Computed values

Mo2CrRuN4(10-10) surface (P-3m1), 4.9 Å thick film / HISS / computed VBM–CBM gap: 0.0 eV
skutterudite CeOs4P12 / HSE06+D3 / computed VBM–CBM gap: 0.2 eV [measured: optical gap = 0.3 eV (filled skutterudite, optical)]